Calculated properties

Formula	Space group	Theory	Remark	Result
Ag2S	Cmcm	PBE+D3	doubtful: it relaxed to a cell whose proportions differ from the given one's by over 8%	cell volume V 227.5 Å³; number of formula units Z 4
B4SbAs3	#215	LDA	-	cell volume V (Z = 1) 114.1 Å³; volume per atom 14.26 Å³
HgMgS2	#59	PBEsol	-	cell volume V (8 atoms) 153.2 Å³
GaCsSe2	#15	PET-MAD-S 1.6 (machine-learned potential)	-	cell volume V (Z = 4) 554.9 Å³
Sc5BN6	#156	PBEsol	-	cell volume V (12 atoms) 154.2 Å³
SrBaGe2O6	#225	PBEsol+D3(BJ)	-	cell volume V (40 atoms) 460.5 Å³
pyrite-type RhSe2	-	PBE	-	cell volume V 225.0 Å³; number of atoms in the cell 12
CdKI2Br	#123	PBEsol	-	cell volume V 187.0 Å³; number of formula units Z 1
Ag3Bi2SbS6	P-3m1	r2SCAN	-	cell volume V 262.2 Å³; number of atoms in the cell 12
PbK2I4	#12	MACE-MPA-0 (machine-learned potential)	-	cell volume V 645.5 Å³; number of atoms in the cell 14
SbS	#186	rVV10	-	cell volume V (Z = 2) 120.4 Å³
AgAsO3	#160	WC	-	cell volume V (hexagonal axes) 207.4 Å³; number of formula units Z 3
Au3AgY2Mg2	#107	PET-MAD-S 1.6 (machine-learned potential)	-	cell volume V (16 atoms) 330.6 Å³
Zn4LiBa5	#123	GAM	-	cell volume V (10 atoms) 387.4 Å³
MnCsF4	#85	r2SCAN+U	-	cell volume V 402.7 Å³; number of atoms in the cell 24; volume per atom 16.78 Å³
BeCd2SSe2	#156	HSE06	-	cell volume V (6 atoms) 142.1 Å³; volume per atom 23.68 Å³